{"formula": "W3MoN4", "sg": "Cm", "xc": "PET-OMAD-S (machine-learned potential)", "unit-cell volume (16 atoms) [Å³]": 160.8}
{"formula": "Mn₂LiP₂", "sg": "I4/mmm", "xc": "r2SCAN meta-GGA", "unit-cell volume (10 atoms) [Å³]": 155.5, "volume per atom [Å³]": 15.55}
{"formula": "2H-GaSb", "xc": "DFT (PBEsol)", "unit-cell volume (Z = 2) [Å³]": 114.0}
{"formula": "In₂Zn₂NiPdNb₂", "sg": "P4̄m2", "xc": "vdW-DF-cx", "unit-cell volume (Z = 1) [Å³]": 129.6}
{"formula": "In2AlBSb4", "sg": "Amm2", "xc": "DFT (PBEsol)", "unit-cell volume [Å³]": 458.1, "number of formula units Z": 2, "volume per atom [Å³]": 28.63}
{"formula": "Sc₂PdO₄", "sg": "P2₁/c", "xc": "r2SCAN meta-GGA", "unit-cell volume (28 atoms) [Å³]": 322.8, "volume per atom [Å³]": 11.53}
{"formula": "InNaPo₂", "sg": "I4/mcm", "xc": "r²SCAN+rVV10", "unit-cell volume [Å³]": 527.2, "number of atoms in the cell": 16}
{"formula": "V₃ZnO₈", "sg": "P2₁/m", "xc": "r²SCAN+U", "unit-cell volume [Å³]": 303.8, "number of atoms in the cell": 24}
{"formula": "LaCa", "sg": "P4/nmm", "xc": "DFT-LDA", "unit-cell volume [Å³]": 141.9, "number of atoms in the cell": 4, "volume per atom [Å³]": 35.47}
{"formula": "Cu₃TaTiAs₄", "sg": "P4̄3m", "xc": "r2SCAN meta-GGA", "unit-cell volume [Å³]": 181.1, "number of atoms in the cell": 9, "volume per atom [Å³]": 20.12}
{"formula": "BiSbS₃", "sg": "C2/m", "xc": "vdW-DF2", "unit-cell volume (20 atoms) [Å³]": 588.5}
{"formula": "GaScN₂", "sg": "Pmmn", "xc": "DFT (PBE)", "unit-cell volume [Å³]": 85.51, "number of formula units Z": 2}
{"formula": "Sr₃Ba₃Rb₂", "sg": "R3m", "xc": "SevenNet-0 (machine-learned potential)", "unit-cell volume (hexagonal axes) [Å³]": 1524, "number of formula units Z": 3, "volume per atom [Å³]": 63.51}
{"formula": "PdCo₅", "sg": "P6̄m2", "xc": "EAM (force field)", "unit-cell volume (Z = 1) [Å³]": 71.27}
{"formula": "NiRb₃O₂", "sg": "P4₁2₁2", "xc": "r2SCAN meta-GGA", "unit-cell volume [Å³]": 572.2, "number of formula units Z": 4}
{"formula": "NiPdO₂", "sg": "R3̄m", "xc": "r²SCAN-L", "unit-cell volume (hexagonal axes) [Å³]": 129.1, "number of atoms in the cell": 12}